{"compound": "Bi2Ba6SbBr3", "space_group": "C2/m", "method": "DFT (r2SCAN)", "remark": "doubtful", "direction-averaged optical dielectric constant": 6.178, "isotropically averaged refractive index n(λ → ∞)": 2.486}
{"compound": "CuNbO3", "space_group": "C2/m", "method": "r2SCAN+D3(BJ)-ATM", "remark": "doubtful", "direction-averaged optical dielectric constant": 5.856, "isotropically averaged refractive index n(λ → ∞)": 2.420}
{"compound": "CsMgH3", "space_group": "R-3m", "method": "DFT (PBEsol)", "direction-averaged optical dielectric constant": 3.856, "isotropically averaged refractive index n(λ → ∞)": 1.964, "linear birefringence (e-ray index minus o-ray index)": 0.008}
{"compound": "Cd3ZnS3Te", "space_group": "Pm", "method": "DFT (PBEsol)", "remark": "doubtful", "direction-averaged optical dielectric constant": 6.939, "isotropically averaged refractive index n(λ → ∞)": 2.634}
{"compound": "In2GaNaCl6", "space_group": "R-3", "method": "EV93", "direction-averaged optical dielectric constant": 3.541, "isotropically averaged refractive index n(λ → ∞)": 1.882, "linear birefringence (e-ray index minus o-ray index)": 0.052}
{"compound": "CuKO", "space_group": "Cmcm", "method": "DFT (PBEsol)", "remark": "doubtful", "direction-averaged optical dielectric constant": 3.910, "isotropically averaged refractive index n(λ → ∞)": 1.977}
{"compound": "Cd3MgTe3Se", "space_group": "R3m", "method": "DFT (PBEsol)", "remark": "doubtful", "direction-averaged optical dielectric constant": 7.704, "isotropically averaged refractive index n(λ → ∞)": 2.776}
{"compound": "AlKSbH", "space_group": "R3m", "method": "DFT (PBEsol)", "direction-averaged optical dielectric constant": 6.990, "isotropically averaged refractive index n(λ → ∞)": 2.644, "linear birefringence (e-ray index minus o-ray index)": -0.686}
{"compound": "Li2SiF6", "space_group": "P-31m", "system": "keeping the Li2TiF6 lattice", "method": "DFT (LDA)", "direction-averaged optical dielectric constant": 2.010, "isotropically averaged refractive index n(λ → ∞)": 1.418, "linear birefringence (e-ray index minus o-ray index)": 0.006}
{"compound": "NaMgBN2", "space_group": "I-4m2", "method": "AM05", "direction-averaged optical dielectric constant": 3.018, "isotropically averaged refractive index n(λ → ∞)": 1.737, "linear birefringence (e-ray index minus o-ray index)": 0.237}
{"compound": "InCd2NaS4", "space_group": "I-42m", "method": "DFT (PBEsol)", "direction-averaged optical dielectric constant": 5.468, "isotropically averaged refractive index n(λ → ∞)": 2.338}
{"compound": "Li12Sb3As", "space_group": "Pm-3m", "method": "DFT (PBEsol)", "remark": "doubtful", "direction-averaged optical dielectric constant": 9.790, "isotropically averaged refractive index n(λ → ∞)": 3.129}
{"compound": "Bi3SbO8", "space_group": "P-1", "method": "DFT (r2SCAN)", "direction-averaged optical dielectric constant": 5.638, "isotropically averaged refractive index n(λ → ∞)": 2.374}
{"compound": "SnSi4O9", "space_group": "C2", "method": "AK13", "direction-averaged optical dielectric constant": 3.112, "isotropically averaged refractive index n(λ → ∞)": 1.764}
{"compound": "SnBa2O4", "space_group": "P2_1/m", "method": "DFT (PBEsol)", "direction-averaged optical dielectric constant": 3.667, "isotropically averaged refractive index n(λ → ∞)": 1.915}
{"compound": "Ga2Si2S3O3", "space_group": "P1", "method": "r2SCAN+D3(BJ)-ATM", "direction-averaged optical dielectric constant": 5.154, "isotropically averaged refractive index n(λ → ∞)": 2.270}
{"compound": "Na4AuBr2Cl", "space_group": "P2/m", "method": "DFT (PBEsol)", "direction-averaged optical dielectric constant": 3.560, "isotropically averaged refractive index n(λ → ∞)": 1.887}
{"compound": "CsRb3Sr2Ca2As4", "space_group": "Fmm2", "system": "at 1 GPa", "method": "DFT (PBEsol)", "remark": "doubtful", "direction-averaged optical dielectric constant": 6.144, "isotropically averaged refractive index n(λ → ∞)": 2.479}
{"compound": "AlZn2AgSeS3", "space_group": "Cm", "method": "DFT (r2SCAN)", "direction-averaged optical dielectric constant": 5.637, "isotropically averaged refractive index n(λ → ∞)": 2.374}
{"compound": "TaLi3O4", "space_group": "C2/m", "method": "DFT (PBEsol)", "direction-averaged optical dielectric constant": 4.018, "isotropically averaged refractive index n(λ → ∞)": 2.004}
{"compound": "Sc2B2O4SeS", "space_group": "Cm", "method": "r2SCAN+D3(BJ)", "direction-averaged optical dielectric constant": 4.628, "isotropically averaged refractive index n(λ → ∞)": 2.151}
{"compound": "Te3SeO8", "space_group": "C2", "method": "DFT (PBEsol)", "direction-averaged optical dielectric constant": 5.825, "isotropically averaged refractive index n(λ → ∞)": 2.414}
{"compound": "Ga3In2P4As", "space_group": "Imm2", "method": "DFT (PBEsol)", "remark": "doubtful", "direction-averaged optical dielectric constant": 11.72, "isotropically averaged refractive index n(λ → ∞)": 3.423}
{"compound": "Al4GeO8", "space_group": "C2/m", "method": "r2SCAN+D3(BJ)-ATM", "direction-averaged optical dielectric constant": 3.028, "isotropically averaged refractive index n(λ → ∞)": 1.740}
{"compound": "Ga2AlAg3O6", "space_group": "C2/m", "method": "DFT (PBEsol)", "remark": "doubtful", "direction-averaged optical dielectric constant": 6.351, "isotropically averaged refractive index n(λ → ∞)": 2.520}
{"compound": "CaCdOTe", "space_group": "P63mc", "method": "AM05", "remark": "doubtful", "direction-averaged optical dielectric constant": 7.230, "isotropically averaged refractive index n(λ → ∞)": 2.689}
{"compound": "ScInY2N4", "space_group": "Cm", "method": "DFT (PBEsol)", "remark": "doubtful", "direction-averaged optical dielectric constant": 9.521, "isotropically averaged refractive index n(λ → ∞)": 3.086}
{"compound": "PtHfSr2O6", "space_group": "C2/m", "system": "under biaxial strain of +1.5% in the (001) plane", "method": "GAM", "direction-averaged optical dielectric constant": 5.567, "isotropically averaged refractive index n(λ → ∞)": 2.359}
{"compound": "Zn4CdMgSe6", "space_group": "P3m1", "method": "DFT (PBEsol)", "remark": "doubtful", "direction-averaged optical dielectric constant": 7.000, "isotropically averaged refractive index n(λ → ∞)": 2.646}
{"compound": "Hg3Ga3TeSe2I3", "space_group": "P31m", "method": "PBEsol+D4", "remark": "doubtful", "direction-averaged optical dielectric constant": 9.027, "isotropically averaged refractive index n(λ → ∞)": 3.005}
{"compound": "NaGeCl3", "space_group": "R3c", "method": "GAM", "remark": "doubtful", "direction-averaged optical dielectric constant": 2.836, "isotropically averaged refractive index n(λ → ∞)": 1.684, "linear birefringence (e-ray index minus o-ray index)": -0.021}
{"compound": "Sn2Sr3BaTe6", "space_group": "Cm", "method": "DFT (PBEsol)", "remark": "doubtful", "direction-averaged optical dielectric constant": 9.530, "isotropically averaged refractive index n(λ → ∞)": 3.087}